DFT results

Compound	Symmetry	Method	Result
intermetallic TiCo4Pt	F-43m	r2SCAN meta-GGA	unit cell volume (Z = 4) 296.2 Å³; volume per atom 12.34 Å³
Al2B3P5	Cm	PET-MAD-S 1.6+D3(BJ) (machine-learned potential)	cell volume (20 atoms) 289.9 Å³
cobalt rhodium silicide CoRhSi4	I422	AM05	unit-cell volume 155.0 Å³; number of formula units Z 2
HN5Th4	P2/m	r2SCAN meta-GGA	unit cell volume 164.2 Å³; number of atoms in the cell 10
Sn3S5Te	P3m1	r²SCAN+rVV10	unit cell volume (Z = 1) 220.9 Å³
lithium zirconium nitride Li2ZrN2	P-3m1	r2SCAN meta-GGA	cell volume 50.50 Å³; number of atoms in the cell 5
Li4Co	I4/m	r2SCAN meta-GGA	volume of the unit cell 159.5 Å³; number of atoms in the cell 10
YWN2	P-1	r²SCAN+rVV10	unit cell volume (Z = 4) 188.3 Å³
Bi2O2Se	I4/mmm	r2SCAN meta-GGA	cell volume 186.5 Å³; number of atoms in the cell 10
Ba3Sr3As4P2	P-62m	r2SCAN meta-GGA	unit cell volume (Z = 1) 393.4 Å³
lithium dysprosium selenide LiDySe2	R-3m	MACE-MPA-0 (machine-learned potential)	conventional cell volume (hexagonal axes, 12 atoms) 280.7 Å³; volume per atom 23.39 Å³
titanium telluride TiTe	P-6m2	r2SCAN meta-GGA	volume of the unit cell (2 atoms) 42.48 Å³
Ge3Hf4SiTi2	Cm	r2SCAN meta-GGA	unit cell volume 359.2 Å³; number of atoms in the cell 20; volume per atom 17.96 Å³
Ag2GeTe4Tl2	Fmm2	r²SCAN+rVV10	volume of the conventional unit cell (Z = 4) 1066 Å³
CaO6SiTe	P-6c2	r2SCAN meta-GGA	unit cell volume 214.6 Å³; number of formula units Z 2; volume per atom 11.92 Å³
PtCuAl5	Cm	r2SCAN meta-GGA	unit-cell volume 212.1 Å³; number of atoms in the cell 14